Computed values

compound & symmetry & case & functional & result & measured \\
\hline
monoclinic SrPt$_2$Sn$_2$ & C2/m & - & r2SCAN & net spin moment 0.00 μB per atom & - \\
antifluorite Rb2O & Fm-3m & - & AFQMC on cohesion (against r²SCAN+rVV10) & ΔE$_{coh}$ (AFQMC − DFT) -0.09 eV atom⁻¹ & - \\
cubic Mg$_4$P$_2$Te & Fd$\bar{3}$m & - & r2SCAN & D$_{calc}$ 2.75 g/cm^3; E$_{hull}$ (compound itself excluded from the hull) 11 meV atom⁻¹; cohesive energy per atom 3.15 eV atom⁻¹ & - \\
tetragonal ordered Sc$_{0.5}$In$_{0.5}$N & P$\bar{4}$m2 & -2% biaxial strain in the (001) plane & PBEsol & bulk modulus 150 GPa & - \\
rhombohedral LaY$_2$B$_6$C$_3$ & R$\bar{3}$m & - & r2SCAN & D$_{calc}$ 4.88 g/cm^3; E$_{hull}$ (compound itself excluded from the hull) 18 meV atom⁻¹; electronic density of states at the Fermi level N(E$_F$) 0.23 per eV per atom & - \\
tetragonal CaBeO$_2$ & I$\bar{4}$2d & - & r2SCAN & D$_{calc}$ 3.33 g/cm^3; E$_{hull}$ (compound itself excluded from the hull) 186 meV atom⁻¹; cohesive energy per atom 5.80 eV atom⁻¹ & - \\
monoclinic RbAg$_3$Se$_2$ & C2/m & - & r²SCAN+rVV10 & computed E$_g$ 0.32 eV & - \\
tetragonal TiGa & I4$_1$/amd & - & r2SCAN & formation energy per atom -0.48 eV atom⁻¹ & - \\
trigonal Hf$_3$Rh$_3$BiSb$_2$ & P3m1 & - & r²SCAN+D4 & D$_{calc}$ 11.55 g/cm^3; E$_{hull}$ (compound itself excluded from the hull) 1 meV atom⁻¹ & - \\
VF2 & P-3m1 & - & r²SCAN+U & D$_{calc}$ 3.84 g/cm^3; E$_{hull}$ (compound itself excluded from the hull) 105 meV atom⁻¹ & VF2 (tetragonal, P42/mnm): density 3960 kg/m³ \\
monoclinic Na$_2$YCuSe$_3$ & P2$_1$/m & - & HSE06 & formation energy per atom -1.40 eV atom⁻¹ & - \\
NiSiTe & F-43m & wavelength: 633, thickness: 10 & PBEsol & smallest principal value of ħω_p 2.26 eV; ratio of the second-largest to the largest principal plasma energy 1; reflectivity at 633 nm 68 %; localized surface plasmon resonance quality factor −ε$_1$/ε$_2$ at 633 nm 0.34; color coordinate L* 85; red–green coordinate a* -1 & - \\